Computed values

[DFT (PBEsol)] triclinic Ba3SrSn2Te6 (No. 1) (remark: doubtful): mean electron mass = 0.29 m_e
[DFT (r2SCAN)] tetragonal FePt4CuGa2 (No. 123) (remark: elastically unstable): density = 15.2 g/cm³
[r²SCAN with HSE06 band edges] tetragonal silver tetrafluoroaurate (No. 140), vacancy on the silver sublattice (remark: further charges may be stable): transition level above valence band (0/-1) = 0.68 eV, transition level below conduction band (0/-1) = 1.98 eV
[hybrid DFT (HSE06)] orthorhombic Nb3MoW (No. 63): theoretical band gap = 0.0 eV